Simulation summary

Q: What does DFT-PBEsol give for orthorhombic Ba3PbO4 (#65)?
A: The min. optical phonon freq. at Γ (imag. as negative) is -128.1 1/cm, the relative permittivity ε_r (electronic contribution, averaged over directions) is 5.351 and the static refractive index n(0) averaged over directions is 2.313.